{"compound": "HfNbN", "space_group": "P4/nmm", "method": "DFT (r2SCAN)", "unit cell volume [Å³]": 84.31, "number of atoms in the cell": 6, "volume per atom [Å³]": 14.05}
{"compound": "LiAlSe2", "space_group": "Pmc21", "method": "hybrid DFT (HSE06)", "unit-cell volume [Å³]": 185.1, "number of atoms in the cell": 8}
{"compound": "SrCa2NAs", "space_group": "P4/mmm, tetragonal", "method": "DFT-PBEsol", "conventional cell volume (Z = 1) [Å³]": 112.3, "volume per atom [Å³]": 22.46}
{"compound": "Li3GdAg4", "space_group": "Im-3m, cubic", "method": "LAK", "unit cell volume (16 atoms) [Å³]": 338.8, "volume per atom [Å³]": 21.17}